Computed values

We ran DD-RSH-CAM on a missing oxygen atom in monoclinic Pb<sub>4</sub>Zr<sub>3</sub>TiO<sub>12</sub> (PZT 75/25) in Pm (Wyckoff site 1b, x = 0.11, y = 0.5, z = 0.43) (remark: further charges may be stable; The perfect crystal gains by a distortion that a defect or a carrier set off in another calculation, so it is probably unstable at 0 K, and these numbers are for the undistorted form) and found that its (+/2+) thermodynamic transition level above the valence band edge is 3.21 eV and its (0/+) thermodynamic transition level above the valence band edge is 3.68 eV. We ran r2SCAN on trigonal IrRh<sub>2</sub>Mg<sub>6</sub> in P-3m1 and found that its bare Drude plasma energy is 4.84 eV, its minimum principal-axis bare plasma energy ħω_p,min is 4.03 eV, its energy of the lowest-lying plasmon is 14.64 eV, its plasmonic figure of merit −ε′/ε″ at 633 nm is 0.45, its solar-weighted absorptance of an optically thick sample is 39 % and its luminous transmittance of a 10 nm thick film is 32 %. When triclinic Np<sub>3</sub>MgTl<sub>2</sub>O<sub>12</sub> in P-1 is calculated with r2SCAN+U, the μ_0M_s is 0.037 T. When tetragonal Ni<sub>12</sub>MnHf<sub>3</sub> in P4/mmm is calculated with r2SCAN, the ρλ along the worst axis is 68.5 ×10⁻¹⁶ Ω m² and the current spin polarisation P is 9 %.